Formula & Symmetry & System & Theory & Remark & Result & measured \\
\hline
Ca1 Cl6 K1 U1 & No. 163 & - & r2SCAN+U & - & mean on site force constant (K) 24 N/m; mean on site force constant (Ca) 94 N/m; mean on site force constant (U) 162 N/m; mean on site force constant (Cl) 53 N/m & - \\
Te₃₆Se₃₄Ge₃₀ glass & - & - & DFT-r2SCAN & a learned potential made the glass & static dielectric constant 15.846 & - \\
wurtzite cadmium selenide & No. 186 & - & r2SCAN+rVV10 & - & elastic constant (C11) 73.5 GPa; elastic constant (C12) 47.0 GPa; elastic constant (C13) 40.2 GPa; elastic constant (C33) 83.1 GPa; elastic constant (C44) 12.1 GPa & C11 = 74.6 GPa (hexagonal, 298 K, ultrasound), C12 = 45.2 GPa (hexagonal, point group 6mm, single crystal), C13 = 39.3 GPa (hexagonal, point group 6mm, single crystal), C33 = 81.7 GPa (hexagonal, 298 K, ultrasound), C44 = 13.2 GPa \\
MgZn4SeTe4 & R3m & at 4 GPa & PET-MAD-S 1.6 (machine-learned potential) & - & volume 26.3 Å³/atom & - \\
Ag4 Al4 Ca1 Sr1 & No. 74 & - & DFT-r2SCAN & - & formation energy -0.25 eV/atom & - \\
potassium tritelluride & No. 62 & - & r2SCAN+rVV10 & - & isochoric specific heat at 298 K 0.266 J/(g K) & - \\
TaNb3As4P4 & P1 & - & DFT-HSE06 & - & energy of mixing from NbAsP and TaAsP in the C2/m structure -0.486 meV/atom & - \\
Cu2 Li2 Se1 Si1 Te3 & No. 31 & - & DFT-r2SCAN & - & net magnetic moment 0.00 μB/atom & - \\
Ba2 Ga3 Pt1 & No. 25 & - & DFT-r2SCAN & - & states at the Fermi level 0.45 per eV per atom & - \\
Ce2 Li3 Pu1 S6 & No. 12 & - & DFT-r2SCAN & - & electron mass (at 4° from the normal to the bc plane) 14 m_e; electron mass (along b) 23 m_e; electron mass (at 4° from c) 29 m_e & - \\
As1 Ga1 Sn1 Sr2 & No. 11 & - & r2SCAN+rVV10 & - & band centre from the Fermi level (filled shells, Sn 5p) -1.75 eV; electrons per atom (filled shells, As 4s) 1.7; band centre from the Fermi level (filled shells, As 4s) -10.51 eV; electrons per atom (filled shells, As 4p) 4.5; band centre from the Fermi level (filled shells, As 4p) -2.15 eV & - \\
Ge1 Pd6 Pt2 & No. 2 & - & DFT-r2SCAN & - & electrons per atom (filled shells, Pd 4d) 9.3; band centre from the Fermi level (filled shells, Pd 4d) -2.63 eV; electrons per atom (filled shells, Pt 5d) 9.0; band centre from the Fermi level (filled shells, Pt 5d) -3.16 eV; electrons per atom (filled shells, Ge 4s) 1.4; band centre from the Fermi level (filled shells, Ge 4s) -9.28 eV & - \\
Li5 N4 Re1 & No. 59 & - & DFT-r2SCAN & - & formation energy -0.80 eV/atom & - \\
potassium stannate & No. 62 & - & perturbation theory (r2SCAN) & - & electronic permittivity, as AMSET was given it 3.0 & - \\
monoclinic Zn₃Mo₂O₉(001) with a rhombohedral NaYS₂(0001) overlayer & - & - & r2SCAN+rVV10 & - & work of separation 0.678 J/m²; shortest distance across 2.20 Å; interface dipole -2.15 eV & - \\
PbB2GeO6 & R-3 & - & DFT-r2SCAN & - & static dielectric constant 15.8 & - \\
Mo2 Nb2 W3 & No. 12 & - & DFT-r2SCAN & - & states at Fermi level with spin-orbit coupling 0.44 per eV per atom & - \\
Br2 Na4 O1 & No. 139 & - & DFT-r2SCAN & - & highest phonon frequency 449 cm-1; highest longitudinal phonon frequency at gamma 449 cm-1; mean phonon frequency 167 cm-1; Debye temperature of the mean phonon frequency 321 K; widest phonon gap 28 cm-1; zero point energy 31.1 meV/atom & - \\
As3 Bi1 Ga4 & No. 215 & - & SCAN0 & - & computed band gap 1.00 eV & - \\
Bi1 Ga1 In3 Sn3 & No. 25 & - & DFT-PBEsol & - & formation energy 0.02 eV/atom & - \\
Ba5 F1 Sb3 & No. 140 & p-type transport & HSE06 with spin–orbit coupling & - & Seebeck coefficient at 300 K (doping 1e+18 per cm³) 392 μV/K; Seebeck coefficient at 300 K (doping 1e+19 per cm³) 205 μV/K; Seebeck coefficient at 300 K (doping 1e+20 per cm³) 76 μV/K; Seebeck coefficient at 300 K (doping 1e+21 per cm³) 22 μV/K & - \\
Br10 C12 O1 & No. 2 & - & r2SCAN+rVV10 & - & energy above hull 264 meV/atom; cohesive energy 4.62 eV/atom; density 3.44 g/cm³ & - \\
Fr3PdF7 & P4/mbm & - & DFT-r2SCAN & - & formation energy -2.40 eV/atom & - \\
Ba1 Ge2 Mg2 & No. 139 & - & DFT-r2SCAN & - & permittivity at 633 nm (ε1) 11; permittivity at 633 nm (ε2) 18 & - \\